Computed values

We ran r2SCAN+rVV10 with HSE06 band edges on Fd-3m Si(110) on Pm-3m Ca3BiN(110) and found that its valence band offset (Si relative to Ca3BiN) is -0.97 eV and its conduction band offset (Si relative to Ca3BiN) is -0.56 eV.

We ran r2SCAN+rVV10 with dielectric-dependent hybrid r2SCAN band edges on F-43m GaP(111)B on F-43m GaAs(111)A, fit 3 (remark: not checked against measurements) and found that its valence band offset (GaP relative to GaAs) is -0.51 eV and its conduction band offset (GaP relative to GaAs) is 0.45 eV.

When InP(100)/cubic CuI(100), lattice match 2 is calculated with hybrid DFT (HSE06) (remark: not checked against measurements), the valence band offset (InP relative to CuI) is -0.90 eV and the conduction band offset (InP relative to CuI) is -2.06 eV.

When CuGaSe2(103)/AgGaS2(103), lattice match 2 is calculated with hybrid DFT (HSE06) (remark: not checked against measurements), the valence band offset (CuGaSe2 relative to AgGaS2) is 0.80 eV and the conduction band offset (CuGaSe2 relative to AgGaS2) is -0.10 eV.

We ran r2SCAN+rVV10 with HSE06 band edges on R-3m AgScO2(01-12) on R-3m NaRhO2(10-14) and found that its valence band offset (AgScO2 relative to NaRhO2) is -0.73 eV and its conduction band offset (AgScO2 relative to NaRhO2) is -0.46 eV.

We ran r2SCAN+rVV10 with HSE06 band edges on ScPdSb(110)/Sb2S3(100) and found that its valence band offset (ScPdSb relative to Sb2S3) is 1.28 eV and its conduction band offset (ScPdSb relative to Sb2S3) is -0.10 eV.

When CsH(100)/AcOBr(001) is calculated with r2SCAN+rVV10 with HSE06 band edges, the valence band offset (CsH relative to AcOBr) is 3.62 eV and the conduction band offset (CsH relative to AcOBr) is 1.66 eV.

When BiS2(10-1)/MgSiAs2(001) is calculated with r2SCAN+rVV10 with HSE06 band edges, the valence band offset (BiS2 relative to MgSiAs2) is -0.42 eV.

We ran r2SCAN+rVV10 with HSE06 band edges on SnSe(010) [Cmcm]/BaSnO3(100), lattice match 2 and found that its valence band offset (SnSe relative to BaSnO3) is 2.68 eV and its conduction band offset (SnSe relative to BaSnO3) is 0.586 eV.

We ran r2SCAN+rVV10 with HSE06 band edges on C2/m HgCdO2(11-1) on Pm-3m ScF3(110) and found that its valence band offset (HgCdO2 relative to ScF3) is 4.31 eV and its conduction band offset (HgCdO2 relative to ScF3) is -2.63 eV.

We ran r2SCAN+rVV10 with HSE06 band edges on P63/mmc BN(0001) on P63mc CdS(11-20) and found that its valence band offset (BN relative to CdS) is -0.538 eV and its conduction band offset (BN relative to CdS) is 2.79 eV.

We ran r2SCAN+rVV10 on Fd-3m Si(110) on F-43m ZnS(110) and found that its valence band offset (Si relative to ZnS) is 1.48 eV. Measurements on the interface of Si with ZnS find a valence band offset of 1.7 eV (in size, (001) face, Si(001) substrate).